- orthorhombic SrIn2Se4 (Fddd), In-on-Sr antisite, 16f site, fractional coordinates 0.12, 0.37, 0.12: DD-RSH-CAM (remark: further charges may be stable) (0/+) charge transition level above the VBM 1.19 eV, donor ionization energy (0/+) 1.83 eV, acceptor ionization energy (−/0) 1.55 eV, (−/0) charge transition level below the CBM 1.47 eV
- orthorhombic La2CoRhSi4 (Amm2): r2SCAN ρ 6.16 g/cc
- trigonal FeAlIrO6 (P-31c): r2SCAN+U elastic constant C11 374 GPa, elastic constant C12 143 GPa, elastic constant C13 126 GPa, elastic constant C33 249 GPa, elastic constant C44 104 GPa, elastic constant C15 -15.0 GPa
- tetragonal CoRhPd (I4mm): r2SCAN with spin–orbit coupling magnetocrystalline anisotropy energy per unit volume 0.36 MJ/m³, magnetocrystalline anisotropy energy 0.092 meV per magnetic atom, magnetocrystalline anisotropy field μ₀H_A 0.91 T, dimensionless magnetic hardness (κ) 0.67, upper bound on (BH)_max 203 kJ/m³, spin magnetization μ₀M 1.01 T
- rhombohedral Ba4In3 (R-3m): r2SCAN shortest Ba–In bond length 3.64 angstrom
- Pt3TeS2Se3 (Cm), -3% uniaxial strain along [010]: rVV10 lowest zone-center optical phonon frequency (negative if imaginary) 63.90 cm⁻¹
- AgIF6 (Fm-3m), Pt substituting for Ag, 1 in 4: r2SCAN (remark: doubtful) net spin magnetisation per cell 0.390 μB, maximum site-projected spin moment 0.035 μB
- orthorhombic K2CoS2 (Ibam): r2SCAN+rVV10 and HSE06 static dielectric constant κ 7
- cubic antiperovskite Sr3SnO, +1.6% strain applied along the [001] axis: r2SCAN strain energy 1.801 meV per atom, σ (uniaxial, tension positive) 1.295 GPa
- rhombohedral Fr2BaP2O6 (R-3m): r2SCAN shortest P–O bond length 1.54 angstrom, shortest Ba–O bond length 2.67 angstrom, shortest Fr–O bond length 3.25 angstrom
- Ba2(CN2)Cl2 (C2/m), at 300 K: r2SCAN+rVV10 c-axis lattice thermal conductivity 3.0 W/(m·K)
- orthorhombic Y2Ni3RhB4C2 (C222): MACE-MPA-0 (machine-learned potential) atomic volume 11 Å3/atom